DFT-r2SCAN predicts that hexagonal HfAu6Zn6 (No. 191) has a unscreened plasma energy of free electrons of 4.00 eV, a least unscreened plasma energy over polarisations of 3.48 eV, a lowest plasmon of 11.78 eV, a plasmonic quality −ε1/ε2 at 633 nm of 0.17, a sunlight absorbed by an opaque piece of 34 % and a daylight through a 10 nm film of 17 %.

DFT-r2SCAN gives Sc4Pd3Au (R-3m) a unscreened plasma energy of free electrons of 5.72 eV, a least unscreened plasma energy over polarisations of 5.55 eV, a lowest plasmon of 11.08 eV, a plasmonic quality −ε1/ε2 at 633 nm of 0.98, a sunlight absorbed by an opaque piece of 37 % and a daylight through a 10 nm film of 62 %.

DFT-r2SCAN gives TaRuRhGa (I-4m2) a unscreened plasma energy of free electrons of 4.61 eV, a least unscreened plasma energy over polarisations of 1.59 eV, a lowest plasmon of 19.92 eV, a sunlight absorbed by an opaque piece of 46 %, a daylight through a 10 nm film of 18 % and a width of hyperbolic range of 1.06 eV.

r²SCAN+rVV10 predicts that Ni5AsSe2 (I4/mmm) has a unscreened plasma energy of free electrons of 3.53 eV, a least unscreened plasma energy over polarisations of 1.47 eV, a lowest plasmon of 19.14 eV, a plasmonic quality −ε1/ε2 at 633 nm of 0.45, a sunlight absorbed by an opaque piece of 43 % and a daylight through a 10 nm film of 31 %.

DFT-r2SCAN predicts that orthorhombic SrPt5P2 (No. 71) has a unscreened plasma energy of free electrons of 3.20 eV, a least unscreened plasma energy over polarisations of 2.86 eV, a lowest plasmon of 16.30 eV, a sunlight absorbed by an opaque piece of 47 %, a daylight through a 10 nm film of 33 % and a width of hyperbolic range of 0.00 eV.

DFT-r2SCAN predicts that tetragonal Sr2MgPd4Zn3 (No. 115) has a unscreened plasma energy of free electrons of 4.20 eV, a least unscreened plasma energy over polarisations of 3.85 eV, a lowest plasmon of 6.39 eV, a plasmonic quality −ε1/ε2 at 633 nm of 0.92, a sunlight absorbed by an opaque piece of 32 % and a daylight through a 10 nm film of 37 %.

DFT-r2SCAN gives TiNbAl2 (I-4m2) a unscreened plasma energy of free electrons of 3.92 eV, a least unscreened plasma energy over polarisations of 3.60 eV, a lowest plasmon of 17.71 eV, a sunlight absorbed by an opaque piece of 45 %, a daylight through a 10 nm film of 22 % and a width of hyperbolic range of 0.00 eV.

DFT-r2SCAN gives orthorhombic Na3Pt9B5 (No. 63) a unscreened plasma energy of free electrons of 2.59 eV, a least unscreened plasma energy over polarisations of 1.94 eV, a lowest plasmon of 21.48 eV, a plasmonic quality −ε1/ε2 at 633 nm of 0.04, a sunlight absorbed by an opaque piece of 45 % and a daylight through a 10 nm film of 28 %.